Calculated properties

Task: estimate the PET-OMAD-S (machine-learned potential) result for trigonal Cd2HgS2Te (P3m1).
Answer: volume of the conventional unit cell (6 atoms) 166.8 Å³

Q: What does r2SCAN+rVV10 give for trigonal Cl2NZr2 (P-3m1)?
A: The volume of the unit cell is 89.35 Å³ and the number of formula units Z is 1.

Q: What does PET-OMAD-S (machine-learned potential) give for SnGeTe2 (R-3m)?
A: The cell volume V (hexagonal axes) is 338.7 Å³, the number of formula units Z is 3 and the volume per atom is 28.22 Å³.

Task: estimate the PBE+D3(BJ) result for trigonal MoSe8VW2 (P3m1).
Answer: unit cell volume (Z = 1) 236.1 Å³

Task: estimate the MACE-MPA-0 (machine-learned potential) result for trigonal AlGaInP3 (P3m1).
Answer: volume of the conventional unit cell (Z = 1) 136.2 Å³

Q: What does PET-OMat-S (machine-learned potential) give for trigonal Ba3Fe2NbS9 (P-3m1)?
A: The cell volume is 334.7 Å³ and the number of formula units Z is 1.

Task: estimate the DFT (r2SCAN) result for orthorhombic CoFeLa (Imma).
Answer: unit cell volume 207.1 Å³ and number of atoms in the cell 12

Q: What does DFT (r2SCAN) give for CdZnSeTe (R3m)?
A: The unit cell volume (hexagonal axes) is 344.3 Å³ and the number of formula units Z is 3.

Task: estimate the hybrid DFT (HSE06) result for TaCo4Al5 (P4/mmm).
Answer: unit cell volume 121.7 Å³ and number of formula units Z 1

Q: What does MACE-MPA-0 (machine-learned potential) give for rhombohedral Pb4Se5Sn (R-3m)?
A: The volume of the conventional unit cell (hexagonal axes) is 890.6 Å³, the number of formula units Z is 3 and the volume per atom is 29.69 Å³.

Q: What does DFT-PBE give for Sn3Ge3As8 (R-3m)?
A: The unit cell volume (hexagonal axes) is 1070 Å³ and the number of formula units Z is 3.

Task: estimate the PET-OMat-S (machine-learned potential) result for tetragonal In2KLiSe4 (I-4) (remark: doubtful: it relaxed to a cell whose proportions differ from the given one's by over 8%).
Answer: volume of the unit cell (16 atoms) 506.9 Å³